Computed values

## Ba2MnTeO6 (Fm-3m)
DFT (PBE) results
unit cell volume (40 atoms): 563.6 Å³

## NaInO2 (R-3m)
DFT (r2SCAN) results
conventional cell volume (hexagonal axes): 148.6 Å³
number of formula units Z: 3
volume per atom: 12.39 Å³

## Sc5Pt2In4 (Pbam)
DFT (r2SCAN) results
conventional cell volume (22 atoms): 457.4 Å³

## Se (Pbam)
PBE+D3(BJ) results
volume of the conventional unit cell (4 atoms): 92.25 Å³
volume per atom: 23.06 Å³

## CsAlPo2 (I4/mcm)
r²SCAN+rVV10 results
conventional cell volume (16 atoms): 622.7 Å³

## Ir2Zn3 (P-3m1)
PET-OMat-S (machine-learned potential) results
volume of the conventional unit cell (Z = 1): 80.97 Å³

## Ba4Si7Ge (C2)
DFT (PBEsol) results
unit-cell volume: 604.8 Å³
number of atoms in the cell: 24
volume per atom: 25.20 Å³

## Sc3Sb2Te (P-3m1)
r²SCAN+SOC results
unit cell volume: 153.1 Å³
number of atoms in the cell: 6